Calculated properties

Within vdW-DF2, chalcopyrite copper aluminum ditelluride is found to have a cell volume V (Z = 4) of 489.0 Å³.
ε-silver vanadium oxide [C2/m, no. 12] was studied in PBE, where its cell volume V (34 atoms) equals 425.7 Å³.
Within PBE, W2MoGe3Si3 [Cm] is found to have a cell volume V (Z = 2) of 261.6 Å³.
cubic titanium difluoride [Fm$\bar{3}$m, no. 225] was studied in PBEsol, where its cell volume V (Z = 4) equals 132.5 Å³ and its volume per atom equals 11.04 Å³.